* NiNpCl6 in P-31m: r2SCAN+U+rVV10 E above hull 64 meV atom⁻¹, mass per unit volume 3.96 g/cc
* Mo4Ru5Al in P4/mmm, +0.75% shear strain between [100] and [001]: OFR2 calculated energy gap 0.00 eV
* ZnP2S6 in C2/c, hole self-trapping: DFT (r2SCAN) polaron binding energy 0.12 eV, energy level above the valence band maximum 0.72 eV, distortion energy E_dist 0.60 eV
* TiSbS4 in P2/m: r2SCAN+rVV10 barycentre of the filled part of the S 3p band referenced to the Fermi energy -3.02 eV
* CuC10N3H9Cl2 in C2: r2SCAN+rVV10 mean phonon frequency ⟨ω⟩ for Cu atoms 180 cm⁻¹, mean phonon frequency ⟨ω⟩ for C atoms 865 cm⁻¹, mean phonon frequency ⟨ω⟩ for N atoms 754 cm⁻¹, mean phonon frequency ⟨ω⟩ for H atoms 1675 cm⁻¹, mean phonon frequency ⟨ω⟩ for Cl atoms 147 cm⁻¹
* BiPtF7 in P21/c: DFT (r2SCAN) shear modulus 24.4 GPa, elastic modulus 62.6 GPa, lateral contraction ratio ν 0.28, mass per unit volume 6.69 g/cc, incompressibility K 45.5 GPa, elastic anisotropy (universal index) 2.9
* NbMnIrGa in F-43m: DFT (r2SCAN) Ga 4s PDOS per atom integrated over occupied states 1.1, barycentre of the filled part of the Ga 4s band referenced to the Fermi energy -8.13 eV, Ga 4p PDOS per atom integrated over occupied states 2.6, barycentre of the filled part of the Ga 4p band referenced to the Fermi energy -4.17 eV
* CsS(101)/Y3TaO7(100): r2SCAN+rVV10 with HSE06 band edges VBO (CsS − Y3TaO7) 1.84 eV, CBO (CsS − Y3TaO7) -0.525 eV
* YBO2Se in Cmc21, Cl substituting for O (next to 2 B), 1 in 12: hybrid DFT (HSE06) (remark: doubtful: it includes the strain energy of another functional's geometry) substitution energy E_sub 6.87 eV
* Nb3Pt(100)/GeSe(001): r2SCAN+rVV10 (remark: this method failed a lab check: work of separation) separation work 2.65 J/m²
* Ca3Ga3Ge2 in Cmcm: DFT (r2SCAN) unscreened plasma energy of the conduction electrons 2.96 eV, smallest principal Drude plasma energy ħω_p 1.74 eV, energy of the lowest-lying plasmon 13.20 eV, solar absorptance α_s (opaque) 52 %, visible transmittance T_vis at a film thickness of 10 nm 24 %, spectral extent of optical hyperbolicity 0.23 eV
* HfZrRu2Sb2 in P-4m2, +1.2% uniaxial strain along [110]: vdW-DF3-opt1 calculated energy gap 0.00 eV